Computed values

[r²SCAN] Pt2HfGe in Cmcm: volume of the unit cell (16 atoms) = 266.4 Å³, volume per atom = 16.65 Å³
[GGA-PBE] NiAs-type VP: cell volume V = 53.46 Å³, number of atoms in the cell = 4
[r²SCAN] La-Mg-Ag compound La6Mg5Ag in Cmmm, #65: cell volume V = 740.2 Å³, number of formula units Z = 2
[r²SCAN] In4AlP4As in I-4m2, #119: unit-cell volume (20 atoms) = 502.1 Å³